Simulation summary

## Cu2GaAlTe4 [I-4]
r2SCAN+rVV10 results
enthalpy of formation: -0.36 eV atom⁻¹

## P3121 Te(10-10) on Cmce Ba2PdF6(100)
r2SCAN+rVV10 with HSE06 band edges results
band offset VBM(Te) − VBM(Ba2PdF6): 2.85 eV
band offset CBM(Te) − CBM(Ba2PdF6): -0.764 eV

## Am(SO4)2·4H2O [Fddd]
r2SCAN+rVV10 results
size of the spin moment per americium atom with spin-orbit interaction included: 4.52 Bohr magnetons
total spin moment M_spin with spin–orbit coupling (SOC): 4.80 μB per formula unit

## Ag3InF6 [R-3c, #167]
r2SCAN results
electric field gradient V_zz at Ag: 5.95 ×10²¹ V/m²
EFG asymmetry (Ag): 0.30
electric field gradient V_zz at In: -3.05 ×10²¹ V/m²
EFG asymmetry (In): 0.00
In quadrupolar coupling magnitude: 56.9 MHz
max. NQR freq. (In): 9.49 MHz

## Ca3Ag2Si4 [C2/m, #12]
r2SCAN results
plasma frequency ω_p: 3.39 eV
rms Fermi velocity ⟨v_F²⟩^(1/2): 4.99 ×10⁵ m/s
ρ·λ: 23.2 ×10⁻¹⁶ Ω m²
smallest intraband plasma frequency: 2.10 eV
ω_p,max: 4.58 eV
product of resistivity and electron mean free path along the most favourable axis: 13.7 ×10⁻¹⁶ Ω m²

## double perovskite cesium sodium iron chloride
r2SCAN+U+rVV10 results
bulk-to-shear modulus ratio: 1.68
longitudinal acoustic velocity: 3.76 km s⁻¹
transverse speed of sound: 2.16 km s⁻¹
mean sound speed: 2.40 km s⁻¹
Debye temperature θ_D: 238 K
lower limit of lattice thermal conductivity: 0.50 W/m·K

## Ti3MoN4 [P-6m2, #187]
HSE06 results
density of electronic states g(E) within roughly 0.2 eV on either side of the Fermi level: 0.364 states/eV per atom
Hill-averaged shear modulus G_H: 200.5 GPa
Hill Young's modulus E_H: 497.0 GPa
elastic constant C11: 564.2 GPa
elastic constant C12: 222.9 GPa
elastic constant C13: 108.9 GPa

## ScRh3Si7 [R-3c], (11-23) surface, ending in Si over Si and 2 Si
r2SCAN results
work function Φ: 4.70 eV

## BaMg2Sb2 (0001)/ThOS (001) interface
r2SCAN+rVV10 with HSE06 band edges results
band offset VBM(BaMg2Sb2) − VBM(ThOS): 1.98 eV
band offset CBM(BaMg2Sb2) − CBM(ThOS): 1.30 eV

## LiSn(CO3)(PO4) [P21/m, #11]
r2SCAN shifted to the HSE06 gap results
refractive index along the b axis at 589 nm: 1.56
principal refractive index at 589 nm (21° from a): 1.60
refractive index at 16° from [001] at a wavelength of 589 nm: 1.68

## K3SbTe3 [P213, #198]
HSE06 results
calculated smallest valence-to-conduction band separation at the same k-point: 2.40 eV
bandgap calculated with spin–orbit coupling (SOC): 2.18 eV
calculated minimum direct band gap with spin-orbit coupling: 2.18 eV

## La5MgZn4 [P4/mmm]
r2SCAN results
electric field gradient V_zz at Mg: 0.24 ×10²¹ V/m²
EFG asymmetry (Mg): 0.00
Mg quadrupolar coupling magnitude: 1.16 MHz
max. NQR freq. (Mg): 0.347 MHz

## Fr2MoCuI6 [Fm-3m, #225]
r2SCAN results
remark: not the ground state
lowest q = 0 optical phonon frequency ν_opt (minus sign if imaginary): -35.66 1/cm

## BiIn2TeO8 [Cmmm, #65]
r2SCAN results
luminous transmittance T_lum for a 10 nm thin film: 80 %
width of the photon-energy range with hyperbolic dispersion: 1.36 eV
average interband dielectric loss factor ε″ over the 800–2500 nm band: 0.01

## LaBN2 [P-1, #2], neutral boron vacancy, B-rich regime
r2SCAN results
formation enthalpy: 5.83 eV

## CuAu6Al2 [Fmmm]
r2SCAN results
D(E_F): 0.27 per eV per atom

## LaMg4Zn8 [I4/mmm, #139]
r2SCAN results
NN Zn–Zn separation: 2.59 Å
NN Mg–Zn separation: 2.83 Å
NN La–Mg separation: 3.27 Å

## HfZr2O [Pnna, #52], (011) face
r2SCAN results
surface energy σ: 1.92 J m-2

## RbGeIO6 [P312], holes
r2SCAN with spin–orbit coupling results
remark: The holes are so heavy that they may hop rather than move in bands, which the calculation assumes
thermoelectric power (TEP) at room temperature with doping of 1e+18 per cubic centimetre: 861 μV K⁻¹
thermoelectric power (TEP) at room temperature with doping of 1e+19 per cubic centimetre: 663 μV K⁻¹
thermoelectric power (TEP) at room temperature with doping of 1e+20 per cubic centimetre: 464 μV K⁻¹
thermoelectric power (TEP) at room temperature with doping of 1e+21 per cubic centimetre: 265 μV K⁻¹

## ditungsten nitride [P63/mmc, #194]
r2SCAN results
D(E_F): 0.53 per eV per atom

## LaNiPN [P4/nmm, #129]
r2SCAN results
remark: metallic, and in good metals electrons carry most of the heat
bulk-to-shear modulus ratio: 1.80
longitudinal acoustic velocity: 6.34 km s⁻¹
transverse speed of sound: 3.58 km s⁻¹
mean sound speed: 3.98 km s⁻¹
Debye temperature θ_D: 484 K
lower limit of lattice thermal conductivity: 1.3 W/m·K

## C12H10N2O4SZn [C2/c]
HSE06 results
calculated smallest valence-to-conduction band separation at the same k-point: 3.16 eV
bandgap calculated with spin–orbit coupling (SOC): 3.16 eV

## Cu2YBiO6 [R3]
PET-OMat-S (machine-learned potential) results
elastic constant C44: 49.39 GPa
polycrystalline Poisson's ratio ν (Hill average): 0.315
polycrystalline longitudinal elastic wave velocity v_l: 4.987 km s⁻¹
aggregate shear-wave velocity V_S: 2.593 km s⁻¹
Debye temperature (elastic): 380.4 K

## C6H8O4 [P1, #1], (010) plane strained biaxially by +3.6%
r2SCAN+D3(BJ) results
remark: doubtful
harmonic average of the effective mass of holes over crystal directions: 4.713 mₑ